| crystal | space group | functional | Al 3p PDOS per atom integrated over occupied states | band center ε_3p − EF of occupied Al states [eV] |
|---|---|---|---|---|
| AgIn2Al | R3m | r²SCAN | 2.1 | -3.72 |